First-principles data

PET-OMat-S (machine-learned potential) predicts that InPt6Mn in P4/mmm has a unit cell volume (8 atoms) of 126.7 Å³.
SevenNet-l3i5 (machine-learned potential) predicts that BaGaO2F in P4/mmm has a unit cell volume of 67.45 Å³ and a number of atoms in the cell of 5.
vdW-DF-C09 gives Ba2SrSi6 in R-3 a unit cell volume (hexagonal axes) of 661.4 Å³ and a number of atoms in the cell of 27.
PBE predicts that TiTa2NbO8 in Cmm2 has a unit cell volume (Z = 2) of 280.8 Å³.
r2SCAN+rVV10 gives C4H11NO2S in Pmn21 a unit cell volume of 316.9 Å³ and a number of atoms in the cell of 38.
PW91 gives ordered Ga0.5In0.5As0.5Sb0.5 in R3m a unit cell volume (hexagonal axes, 12 atoms) of 360.8 Å³.
PET-OMat-S+D3(BJ) (machine-learned potential) gives orthorhombic silicon(IV) sulfide in Ibam a unit cell volume of 285.4 Å³ and a number of formula units Z of 4.
MACE-MPA-0+D3(BJ) (machine-learned potential) predicts that GaIn2AlO6 in R3 has a unit cell volume (hexagonal axes) of 328.9 Å³, a number of formula units Z of 3 and a volume per atom of 10.96 Å³.
PBE predicts that Ni4TmAs2 in P42/mnm has a unit cell volume of 195.0 Å³ and a number of atoms in the cell of 14.
LDA predicts that ZrSSe in P3m1 has a unit cell volume of 66.49 Å³ and a number of atoms in the cell of 3.
PET-OMAD-S+D3(BJ) (machine-learned potential) gives Sb4TeSe3Br4 in P3m1 a unit cell volume of 337.9 Å³ and a number of atoms in the cell of 12.
r2SCAN predicts that WTiC2 in R-3m has a unit cell volume (hexagonal axes, 24 atoms) of 242.9 Å³.
HSE06 gives Na2Cs2OIBr in I4mm a unit cell volume of 469.7 Å³ and a number of atoms in the cell of 14.
r2SCAN predicts that Lu4GaTe3 in P2/c has a unit cell volume (16 atoms) of 433.3 Å³ and a volume per atom of 27.08 Å³.
SCAN+rVV10 predicts that Li3La3Sb4 in I-43d has a unit cell volume of 995.8 Å³ and a number of formula units Z of 4.
r2SCAN+rVV10 predicts that CdPb3Se3Te in R3m has a unit cell volume (hexagonal axes) of 682.4 Å³ and a number of atoms in the cell of 24.